hafnium germanide (HfGe$_2$) (P6$_2$22) / r²SCAN+SOC / volume of the conventional unit cell: 158.0 Å³ / number of atoms in the cell: 9 / volume per atom: 17.55 Å³
magnesium chromium molybdenum oxide (Mg$_2$CrMoO$_8$) (I$\bar{4}$m2) / MACE-MPA-0 (machine-learned potential) / volume of the conventional unit cell (Z = 2): 299.6 Å³
strontium calcium ruthenium silicide (SrCaRu$_2$Si$_4$) (Pm) / r2SCAN meta-GGA / volume of the conventional unit cell: 149.3 Å³ / number of atoms in the cell: 8
lithium strontium nitride (Li$_4$SrN$_2$) (Pmmm) / r2SCAN meta-GGA / volume of the conventional unit cell: 194.6 Å³ / number of formula units Z: 2
anatase-type ZrO$_2$ / CHGNet 0.3.0 (machine-learned potential) / volume of the conventional unit cell: 178.8 Å³ / number of formula units Z: 4
MgSiO$_3$ post-perovskite (Cmcm) / rigid-ion Morse (force field) / volume of the conventional unit cell (20 atoms): 173.9 Å³ / volume per atom: 8.697 Å³
SnWO5 (I4mm) / DFT-LDA / volume of the conventional unit cell: 254.6 Å³ / number of formula units Z: 2
elpasolite Rb$_2$NaYF$_6$ / r²SCAN0 / volume of the conventional unit cell: 680.4 Å³ / number of formula units Z: 4
Nb-Mg compound Nb$_2$Mg (I4/mmm) / r2SCAN meta-GGA / volume of the conventional unit cell: 114.6 Å³ / number of atoms in the cell: 6
orthorhombic SrSnO$_3$ (Pnma) / r²SCAN+D3(BJ)-ATM / volume of the conventional unit cell: 263.4 Å³ / number of atoms in the cell: 20
Cu$_2$(HF)$_2$(HF$_2$)F$_2$ (C2/c) / r²SCAN+U / volume of the conventional unit cell: 509.5 Å³ / number of atoms in the cell: 44 / volume per atom: 11.58 Å³
SrCu$_2$GeS$_4$ (P3$_2$21) / DFT (PBEsol) / volume of the conventional unit cell: 484.0 Å³ / number of atoms in the cell: 24